Calculated properties

- Co₄ZnIn₃ in P4/mmm: OFR2 (remark: doubtful: it includes the strain energy of another functional's geometry) formation energy 0.11 eV per atom
- LiNbO3-type PbZnO₃: DFT-r2SCAN (remark: without LO-TO splitting) highest zone-center phonon 582 cm⁻¹
- CuNiV4O12 in C2: r²SCAN+U density 3.67 g/cm³, energy above competing phases 10 meV/atom
- AgScSe₂ in P3̄m1, positive charge carriers (holes): r²SCAN + spin-orbit coupling (remark: The undoped crystal's own electrons and holes change the coefficient by 10 μV/K or more up to 10¹⁸ per cm³ at 900 K, and the second set's often at heavier doping and lower temperature too. Those values hang on the gap, and on giving electrons and holes the same relaxation time. r2SCAN usually makes a gap too narrow. HSE06 gives these bands a gap of 1.38 eV) highest power factor over relaxation time (300 K) 30 ×10¹⁰ W/(m K² s), highest power factor over relaxation time (600 K) 74 ×10¹⁰ W/(m K² s), highest power factor over relaxation time (900 K) 120 ×10¹⁰ W/(m K² s)